When UY₂Sr₃N₆ (space group No. 12) is calculated with HSE06, the computed VBM–CBM gap is 2.36 eV. We ran r2SCAN on Zn₄AgSc₅ (space group No. 123) (remark: metallic, and in good metals electrons carry most of the heat) and found that its ratio of bulk to shear moduli (K/G) is 1.74, its longitudinal acoustic velocity is 5.30 km s⁻¹, its vt is 3.03 km s⁻¹, its Debye velocity is 3.36 km s⁻¹, its θD is 377 K and its minimum phonon thermal conductivity is 0.89 W m⁻¹ K⁻¹. We ran HSE06 on YS2 (space group P21/c) and found that its computed VBM–CBM gap is 1.13 eV. When a neutral vacancy on the Sc sublattice (site 2 of 2) in Sc₃S₄ (space group No. 139) (in the scandium-rich limit, using a cell of 35 atoms) is calculated with PET-OMAD-S (machine-learned potential), the ΔEf is 3.50 eV. When TiGaF₆ (space group No. 2) is calculated with r2SCAN+U, the mean vibrational wavenumber of the Ga sublattice is 258 cm^-1, the mean vibrational wavenumber of the Ti sublattice is 320 cm^-1 and the mean vibrational wavenumber of the F sublattice is 304 cm^-1. When the (312) surface plane of Co₅V₄Sb₅ (space group No. 82) (terminated by V₄Co₃Sb₄ over CoSb and, on the other side, terminated by Co over CoSb) is calculated with r2SCAN, the mean surface excess energy per unit area is 1.92 J/m2 and the directionally averaged mean tensile surface stress f is 1.4 N/m. When AgF (space group No. 194) is calculated with LDA, the D(E) averaged from about 0.2 eV below to about 0.2 eV above EF is 0.452 states/eV per atom and the ⟨vF⟩ is 1.330 10⁵ m/s. We ran HSE06 + SOC on ZnIn2TeSe3 (space group P1) and found that its thermopower S (undoped, best-conducting direction, 900 K) is -233 uV/K, its thermopower S at 900 K (undoped, direction of second-highest electrical conductivity) is -723 uV/K and its Seebeck coeff. (intrinsic, 3rd most conductive direction, 900 K) is -659 uV/K. When AlGa₄Sb₅ (space group No. 160) is calculated with HSE06 + SOC, the intrinsic carrier density at 600 K is 5e+15 cm^-3 and the intrinsic carrier density at 900 K is 1.7e+17 cm^-3. When Zr₂Li₃NaS₆ (space group No. 12) is calculated with r2SCAN, the E above hull is 42 meV/atom, the cohesive energy Ec is 4.60 eV atom⁻¹ and the D_calc is 3.07 g/cc. We ran r2SCAN on CeNaRb₂F₈ (space group No. 119) and found that its atomic volume is 17.8 Å³/atom. We ran r2SCAN+rVV10 on NpAg₅Cl₁₂ (space group No. 2) and found that its VBM-referenced center of mass of the occupied Cl 3p partial DOS is -2.72 eV. We ran mBEEF on Be2SnGeAs4 (space group I-4) (+2% biaxial strain in the (001) plane) and found that its strain energy Es is 7.265 meV/atom and its direction-averaged in-plane stress σip (positive for tension) is 2.727 GPa. We ran PBEsol on ZnTiZr (space group No. 129) and found that its atomic volume is 17.6 Å³/atom. When melt-quenched amorphous La₂₃.₈Zr₁₀Lu₉.₅O₃₀N₂₆.₆ is calculated with r2SCAN+rVV10 (remark: a learned potential made the glass), the material density is 6.588 g/cc, the tensile modulus is 85.089 GPa, the average cation coordination number is 5.524, the average bond length is 2.363 Å and the formation energy is -2.615 eV atom⁻¹. We ran r2SCAN on In₃Rh₄Fe (space group No. 123) and found that its Fe 3d partial density of states at the Fermi level per eV per Fe atom is 0.36, its Rh 4d partial density of states at the Fermi level per eV per Rh atom is 0.36, its In 5s partial density of states at the Fermi level per eV per In atom is 0.018 and its In 5p partial density of states at the Fermi level per eV per In atom is 0.16. When In₂ErTlBr₆ (space group No. 146) is calculated with r2SCAN+rVV10, the dNN(Er–Br) is 2.75 Å, the dNN(Tl–Br) is 3.17 Å and the dNN(In–Br) is 3.19 Å. We ran HISS on the (010) surface of La3Ni2Ge2 (space group Immm) (8.6 Å film) and found that its work function is 2.66 eV. We ran r2SCAN+U+rVV10 on NiBr₂ (space group No. 166) (calculated at 600 K) and found that its median velocity of phonons carrying heat along the best-conducting direction is 1.8 km s⁻¹ and its median phonon lifetime (heat-carrying modes, κ_max direction) is 4.0 ps. We ran PBEsol on chalcopyrite SnCdAs₂ and found that its computed VBM–CBM gap is 0.00 eV. Experimentally, it has a band gap of 0.26 eV (chalcopyrite, 0 K). When RuFe₃Si₄ (space group No. 229) is calculated with r2SCAN, the transverse elastic wave velocity in the polycrystal is 4.084 km s⁻¹ and the ΘD (elastic) is 614.0 K. When ReB2-type RuB₂ is calculated with r2SCAN, the λ_dip (reflectance) is 440 nm and the minimum reflectance of the dip is 40 %. We ran r2SCAN on AlInZn₂La (space group No. 119) and found that its atomic volume is 21.1 Å³/atom. We ran HISS on a substitutional Zn impurity at the Ta site in Ta₂Si (space group No. 140) (1 out of 16) and found that its D(E) averaged from about 0.4 eV below to about 0.4 eV above EF is 0.383 states/eV per atom.